DFT results

formula; symmetry; functional; result
ZrV₂TaN₄; P2/m; SevenNet-0 (machine-learned potential); "unit cell volume 80.91 Å³; number of formula units Z 1; volume per atom 10.11 Å³"
In₄GeSb₂Te; I4̄2m; r²SCAN; "conventional cell volume 544.2 Å³; number of atoms in the cell 16; volume per atom 34.01 Å³"
Nb5MoTe4; Cmmm; r2SCAN+rVV10; cell volume (20 atoms) 445.4 Å³
Zn2SeTe; R3m; PET-MAD-S 1.6+D3(BJ) (machine-learned potential); "volume of the conventional unit cell (hexagonal axes) 301.4 Å³; number of atoms in the cell 12"
AcCmIn2Po4; I-4m2; r²SCAN; "cell volume V 623.8 Å³; number of atoms in the cell 16"
CoLi₇; I4/mmm; r²SCAN; "cell volume 288.6 Å³; number of formula units Z 2"
Pb3TiO5; P21; HSE06; "cell volume 339.5 Å³; number of atoms in the cell 18"
WC-type tungsten mononitride; -; PBE; cell volume (2 atoms) 20.67 Å³
Rb₂K₂BeAs₂; R3̄m; r²SCAN; volume of the conventional unit cell (hexagonal axes, 21 atoms) 768.8 Å³
Ta5Ni2C5; I4/mmm; r²SCAN; "unit cell volume (Z = 2) 268.3 Å³; volume per atom 11.18 Å³"
Hf6PdSn; P3; PET-OMAD-S (machine-learned potential); "volume of the unit cell 485.4 Å³; number of atoms in the cell 24"
Sr₂Rh₆P₅; I4/mmm; r²SCAN; "volume of the unit cell 451.9 Å³; number of formula units Z 2; volume per atom 17.38 Å³"
Al₄As₂PSb; I4̄; AM05; "unit-cell volume 380.7 Å³; number of formula units Z 2; volume per atom 23.79 Å³"
phase III nitrate of potash; -; vdW-DF-cx; "unit cell volume (hexagonal axes) 226.6 Å³; number of formula units Z 3"
PbBi₆O₄(PO₄)₄; P1̄; HSE06; "unit-cell volume 434.0 Å³; number of atoms in the cell 31"
Cs₂Ag₂SiC₃; Pmm2; PBEsol; unit cell volume (Z = 1) 261.9 Å³
Cd₃ZnO₄; Pmn2₁; r²SCAN; "unit-cell volume 240.3 Å³; number of formula units Z 2; volume per atom 15.02 Å³"
PtIrSi; F4̄3m; PBEsol; "cell volume 177.6 Å³; number of atoms in the cell 12"
Eu9MgB20O41S2; P63/m; PBE+D3; "unit cell volume (Z = 2) 1492 Å³; volume per atom 10.22 Å³"
SrZnAsF; P4/nmm; PBEsol; "cell volume 149.1 Å³; number of formula units Z 2"
LaPt₅As; P4/mmm; PBE; cell volume V (Z = 1) 128.3 Å³
cupric selenate (CuSeO₄); Cmcm; PBE; unit cell volume (Z = 4) 305.4 Å³
Sc2Ge2Se5; P-3m1; rVV10; "conventional cell volume (Z = 1) 219.4 Å³; volume per atom 24.38 Å³"
Cd₄CuGaO₆; P2/m; LDA; unit cell volume (Z = 1) 138.0 Å³